DFT results

Calculations on calcium monocarbide (#12) with vdW-DF-cx yield a calculated energy gap of 0.0 eV. With r2SCAN+rVV10, we obtain for ordered CsI0.25Br0.75 (#65) a splitting of the top two valence bands of 0.02 eV.